Computed values

At the DFT-r2SCAN level, HfNbCN (P3m1) shows a cell volume V of 45.64 Å³ and a number of atoms in the cell of 4.
According to DFT-r2SCAN, dolomite-type SrSn(BO3)2 (R-3) has a cell volume V (hexagonal axes) of 357.6 Å³ and a number of formula units Z of 3.
According to DFT-PBEsol, EuAgAs (P6_3/mmc) has a cell volume V (6 atoms) of 133.5 Å³.
At the DFT-PBEsol level, CsGeClI2 (Pmmm) shows a cell volume V of 180.8 Å³ and a number of formula units Z of 1.
According to SevenNet-l3i5 (machine-learned potential), RuIr2NbO8 (Imm2) has a cell volume V (Z = 2) of 270.3 Å³.
At the DFT-PBEsol level, Li6PO5F (F-43m) shows a cell volume V (52 atoms) of 534.3 Å³ and a volume per atom of 10.27 Å³.
At the DFT-r2SCAN level, PbSc3N2 (P6_3/mmc) shows a cell volume V (12 atoms) of 184.1 Å³.
According to r2SCAN+rVV10, Ga2TeF4 (P2_1) has a cell volume V of 1152 Å³, a number of atoms in the cell of 70 and a volume per atom of 16.45 Å³.